DFT results

According to r2SCAN+rVV10 shifted to the HSE06 gap, orthorhombic Ag2NaRbCl4 (I222) has a photon energy hν at the 1 per micron onset of direct absorption of 3.86 eV, a calculated offset of the absorption onset above the band gap of 1.03 eV, a photon energy hν at the 10 per micron onset of direct absorption of 4.69 eV, an optical absorption coefficient for vertical transitions at a wavelength of 589 nm of 0.00 per μm and an ideal solar cell efficiency η (thickness L = 0.5 μm, direct absorption) of 0.1 %. According to r2SCAN+rVV10 shifted to the HSE06 gap, monoclinic PtN2O6 (P2_1/c) has a photon energy hν at the 1 per micron onset of direct absorption of 3.88 eV, a calculated offset of the absorption onset above the band gap of 0.29 eV, a photon energy hν at the 10 per micron onset of direct absorption of 4.07 eV, an optical absorption coefficient for vertical transitions at a wavelength of 589 nm of 0.00 per μm and an ideal solar cell efficiency η (thickness L = 0.5 μm, direct absorption) of 0.3 %. According to r2SCAN+rVV10 shifted to the HSE06 gap, monoclinic Tl5NaBr6 (C2/m) has a photon energy hν at the 1 per micron onset of direct absorption of 3.16 eV, a calculated offset of the absorption onset above the band gap of 0.10 eV, a photon energy hν at the 10 per micron onset of direct absorption of 3.82 eV, an optical absorption coefficient for vertical transitions at a wavelength of 589 nm of 0.00 per μm and an ideal solar cell efficiency η (thickness L = 0.5 μm, direct absorption) of 3.0 %. According to r2SCAN shifted to the HSE06 gap, monoclinic Pb3K2F8 (C2/m) has a photon energy hν at the 1 per micron onset of direct absorption of 5.38 eV, a calculated offset of the absorption onset above the band gap of 0.90 eV, a photon energy hν at the 10 per micron onset of direct absorption of 5.84 eV, an optical absorption coefficient for vertical transitions at a wavelength of 589 nm of 0.00 per μm and an ideal solar cell efficiency η (thickness L = 0.5 μm, direct absorption) of 0.0 %. According to r2SCAN shifted to the HSE06 gap, MgSiF6 (R-3) has a photon energy hν at the 1 per micron onset of direct absorption of 10.96 eV, a calculated offset of the absorption onset above the band gap of 0.55 eV, a photon energy hν at the 10 per micron onset of direct absorption of 11.32 eV, an optical absorption coefficient for vertical transitions at a wavelength of 589 nm of 0.00 per μm and an ideal solar cell efficiency η (thickness L = 0.5 μm, direct absorption) of 0.0 %. According to r2SCAN shifted to the HSE06 gap, MgCd2NpO6 (P21/c) has a photon energy hν at the 1 per micron onset of direct absorption of 4.28 eV, a calculated offset of the absorption onset above the band gap of 0.65 eV, a photon energy hν at the 10 per micron onset of direct absorption of 4.51 eV, an optical absorption coefficient for vertical transitions at a wavelength of 589 nm of 0.00 per μm and an ideal solar cell efficiency η (thickness L = 0.5 μm, direct absorption) of 0.1 %. At the r2SCAN+rVV10 shifted to the HSE06 gap level, triclinic C22H28K2O14 (P-1) shows a photon energy hν at the 1 per micron onset of direct absorption of 3.95 eV, a calculated offset of the absorption onset above the band gap of 0.00 eV, a photon energy hν at the 10 per micron onset of direct absorption of 4.20 eV, an optical absorption coefficient for vertical transitions at a wavelength of 589 nm of 0.00 per μm and an ideal solar cell efficiency η (thickness L = 0.5 μm, direct absorption) of 0.0 %. According to r2SCAN shifted to the HSE06 gap, monoclinic NpRb2Cs3O6 (C2/m) has a photon energy hν at the 1 per micron onset of direct absorption of 4.25 eV, a calculated offset of the absorption onset above the band gap of 1.00 eV, a photon energy hν at the 10 per micron onset of direct absorption of 4.42 eV, an optical absorption coefficient for vertical transitions at a wavelength of 589 nm of 0.00 per μm and an ideal solar cell efficiency η (thickness L = 0.5 μm, direct absorption) of 0.1 %. At the r2SCAN+rVV10 shifted to the HSE06 gap level, monoclinic C7H10O5 (P2_1) shows a photon energy hν at the 1 per micron onset of direct absorption of 5.97 eV, a calculated offset of the absorption onset above the band gap of 0.01 eV, a photon energy hν at the 10 per micron onset of direct absorption of 6.87 eV, an optical absorption coefficient for vertical transitions at a wavelength of 589 nm of 0.00 per μm and an ideal solar cell efficiency η (thickness L = 0.5 μm, direct absorption) of 0.0 %. According to r2SCAN shifted to the HSE06 gap, CaP4O11 (P21/c) has a photon energy hν at the 1 per micron onset of direct absorption of 8.25 eV, a calculated offset of the absorption onset above the band gap of 0.84 eV, a photon energy hν at the 10 per micron onset of direct absorption of 9.27 eV, an optical absorption coefficient for vertical transitions at a wavelength of 589 nm of 0.00 per μm and an ideal solar cell efficiency η (thickness L = 0.5 μm, direct absorption) of 0.0 %. According to r2SCAN shifted to the HSE06 gap + spin-orbit coupling, monoclinic NaBiSe2O8 (C2/m) has a photon energy hν at the 1 per micron onset of direct absorption of 4.44 eV, a calculated offset of the absorption onset above the band gap of 0.30 eV, a photon energy hν at the 10 per micron onset of direct absorption of 4.53 eV, an optical absorption coefficient for vertical transitions at a wavelength of 589 nm of 0.00 per μm and an ideal solar cell efficiency η (thickness L = 0.5 μm, direct absorption) of 0.0 %. According to r2SCAN shifted to the HSE06 gap, rhombohedral NbInF6 (R-3m) has a photon energy hν at the 1 per micron onset of direct absorption of 3.91 eV, a calculated offset of the absorption onset above the band gap of 0.04 eV, a photon energy hν at the 10 per micron onset of direct absorption of 4.19 eV, an optical absorption coefficient for vertical transitions at a wavelength of 589 nm of 0.00 per μm and an ideal solar cell efficiency η (thickness L = 0.5 μm, direct absorption) of 0.1 %. According to r2SCAN shifted to the HSE06 gap, tetragonal Ta2Ag2BaO7 (I4/mmm) has a photon energy hν at the 1 per micron onset of direct absorption of 3.10 eV, a calculated offset of the absorption onset above the band gap of 0.34 eV, a photon energy hν at the 10 per micron onset of direct absorption of 4.98 eV, an optical absorption coefficient for vertical transitions at a wavelength of 589 nm of 0.00 per μm and an ideal solar cell efficiency η (thickness L = 0.5 μm, direct absorption) of 3.5 %. According to r2SCAN shifted to the HSE06 gap + spin-orbit coupling, rhombohedral Nb3Mg2Bi3O14 (R-3m) has a photon energy hν at the 1 per micron onset of direct absorption of 3.17 eV, a calculated offset of the absorption onset above the band gap of 0.28 eV, a photon energy hν at the 10 per micron onset of direct absorption of 3.50 eV, an optical absorption coefficient for vertical transitions at a wavelength of 589 nm of 0.00 per μm and an ideal solar cell efficiency η (thickness L = 0.5 μm, direct absorption) of 3.1 %. According to r2SCAN shifted to the HSE06 gap + spin-orbit coupling, tetragonal UTlKO4 (I4mm) has a photon energy hν at the 1 per micron onset of direct absorption of 3.68 eV, a calculated offset of the absorption onset above the band gap of 0.54 eV, a photon energy hν at the 10 per micron onset of direct absorption of 4.38 eV, an optical absorption coefficient for vertical transitions at a wavelength of 589 nm of 0.00 per μm and an ideal solar cell efficiency η (thickness L = 0.5 μm, direct absorption) of 0.6 %. At the r2SCAN shifted to the HSE06 gap level, orthorhombic VLa3PbO8 (Cmcm) shows a photon energy hν at the 1 per micron onset of direct absorption of 4.02 eV, a calculated offset of the absorption onset above the band gap of 0.12 eV, a photon energy hν at the 10 per micron onset of direct absorption of 4.19 eV, an optical absorption coefficient for vertical transitions at a wavelength of 589 nm of 0.00 per μm and an ideal solar cell efficiency η (thickness L = 0.5 μm, direct absorption) of 0.0 %. At the r2SCAN+rVV10 shifted to the HSE06 gap level, orthorhombic K2[B(OH)3](C2O4) (Pnma) shows a photon energy hν at the 1 per micron onset of direct absorption of 6.48 eV, a calculated offset of the absorption onset above the band gap of 1.17 eV, a photon energy hν at the 10 per micron onset of direct absorption of 6.59 eV, an optical absorption coefficient for vertical transitions at a wavelength of 589 nm of 0.00 per μm and an ideal solar cell efficiency η (thickness L = 0.5 μm, direct absorption) of 0.0 %. At the r2SCAN shifted to the HSE06 gap level, monoclinic PdBaO3 (C2/m) shows a photon energy hν at the 1 per micron onset of direct absorption of 3.67 eV, a calculated offset of the absorption onset above the band gap of 0.46 eV, a photon energy hν at the 10 per micron onset of direct absorption of 3.94 eV, an optical absorption coefficient for vertical transitions at a wavelength of 589 nm of 0.00 per μm and an ideal solar cell efficiency η (thickness L = 0.5 μm, direct absorption) of 0.7 %. At the r2SCAN shifted to the HSE06 gap level, triclinic Li2Ba2Pb7P12O40 (P-1) shows a photon energy hν at the 1 per micron onset of direct absorption of 5.56 eV, a calculated offset of the absorption onset above the band gap of 0.11 eV, a photon energy hν at the 10 per micron onset of direct absorption of 6.19 eV, an optical absorption coefficient for vertical transitions at a wavelength of 589 nm of 0.00 per μm and an ideal solar cell efficiency η (thickness L = 0.5 μm, direct absorption) of 0.0 %. According to r2SCAN shifted to the HSE06 gap + spin-orbit coupling, trigonal NpScBaO6 (P-31c) has a photon energy hν at the 1 per micron onset of direct absorption of 2.88 eV, a calculated offset of the absorption onset above the band gap of 0.05 eV, a photon energy hν at the 10 per micron onset of direct absorption of 3.97 eV, an optical absorption coefficient for vertical transitions at a wavelength of 589 nm of 0.00 per μm and an ideal solar cell efficiency η (thickness L = 0.5 μm, direct absorption) of 5.4 %. According to r2SCAN shifted to the HSE06 gap, triclinic In2CuGeO6 (P1) has a photon energy hν at the 1 per micron onset of direct absorption of 3.10 eV, a calculated offset of the absorption onset above the band gap of 0.00 eV, a photon energy hν at the 10 per micron onset of direct absorption of 3.15 eV, an optical absorption coefficient for vertical transitions at a wavelength of 589 nm of 0.00 per μm and an ideal solar cell efficiency η (thickness L = 0.5 μm, direct absorption) of 2.6 %. At the r2SCAN+rVV10 shifted to the HSE06 gap level, Ba2(CN2)Cl2 (C2/m) shows a photon energy hν at the 1 per micron onset of direct absorption of 5.39 eV, a calculated offset of the absorption onset above the band gap of 0.19 eV, a photon energy hν at the 10 per micron onset of direct absorption of 5.53 eV, an optical absorption coefficient for vertical transitions at a wavelength of 589 nm of 0.00 per μm and an ideal solar cell efficiency η (thickness L = 0.5 μm, direct absorption) of 0.0 %. According to r2SCAN shifted to the HSE06 gap, orthorhombic PmSeO3Cl (Pnma) (remark: 4f levels left out) has a photon energy hν at the 1 per micron onset of direct absorption of 6.10 eV, a calculated offset of the absorption onset above the band gap of 0.08 eV, a photon energy hν at the 10 per micron onset of direct absorption of 6.10 eV, an optical absorption coefficient for vertical transitions at a wavelength of 589 nm of 0.00 per μm and an ideal solar cell efficiency η (thickness L = 0.5 μm, direct absorption) of 0.0 %. At the r2SCAN shifted to the HSE06 gap level, rhombohedral KBO2 (R-3c) shows a photon energy hν at the 1 per micron onset of direct absorption of 6.72 eV, a calculated offset of the absorption onset above the band gap of 0.74 eV, a photon energy hν at the 10 per micron onset of direct absorption of 8.90 eV, an optical absorption coefficient for vertical transitions at a wavelength of 589 nm of 0.00 per μm and an ideal solar cell efficiency η (thickness L = 0.5 μm, direct absorption) of 0.0 %.